DFT results

We ran SevenNet-l3i5 (machine-learned potential) on Sn6SiO8 in P63mc and found that its unit cell volume is 574.0 Å³ and its number of formula units Z is 2. We ran DFT (PBE) on Nb in Im-3m and found that its unit cell volume (2 atoms) is 36.22 Å³. We ran r2SCAN meta-GGA on ZnCuLa3 in No. 63 and found that its unit cell volume (Z = 4) is 558.4 Å³. We ran HSE06 hybrid DFT on Cu2CoBr4 in I-42m and found that its unit cell volume is 372.7 Å³ and its number of formula units Z is 2. We ran DFT (PBEsol) on AlB2P2As in No. 156 and found that its unit cell volume (6 atoms) is 87.00 Å³. When Pd3Se4 in C2/m is calculated with SevenNet-0 (machine-learned potential), the unit cell volume is 275.6 Å³, the number of atoms in the cell is 14 and the volume per atom is 19.68 Å³. When In2CaP2 in No. 194 is calculated with RPBE, the unit cell volume is 263.2 Å³, the number of formula units Z is 2 and the volume per atom is 26.32 Å³. We ran r²SCAN+U on Ba3MnAsF5 in P63mc and found that its unit cell volume is 432.4 Å³, its number of formula units Z is 2 and its volume per atom is 21.62 Å³. When KIF in I4/mmm is calculated with DFT (PBEsol), the unit cell volume (12 atoms) is 326.5 Å³ and the volume per atom is 27.21 Å³. When AlCo2Ti in No. 123 is calculated with DFT (PBEsol), the unit cell volume is 48.18 Å³ and the number of formula units Z is 1. When HfZnO3 in No. 161 is calculated with TPSS, the unit cell volume (hexagonal axes) is 349.3 Å³, the number of atoms in the cell is 30 and the volume per atom is 11.64 Å³. When Sn2Sc4C in No. 139 is calculated with r2SCAN meta-GGA, the unit cell volume is 296.2 Å³, the number of atoms in the cell is 14 and the volume per atom is 21.16 Å³. When Ga2BeRu2Nd in No. 123 is calculated with DFT (PBE), the unit cell volume (Z = 1) is 102.2 Å³. We ran r2SCAN meta-GGA on Hf2MnB2 in P4/mbm and found that its unit cell volume (Z = 2) is 123.0 Å³. When Pd3S2 in No. 155 is calculated with r2SCAN meta-GGA, the unit cell volume (hexagonal axes, 15 atoms) is 257.6 Å³. When L11 PtCu in R-3m is calculated with EAM (force field), the unit cell volume (hexagonal axes, Z = 3) is 76.86 Å³.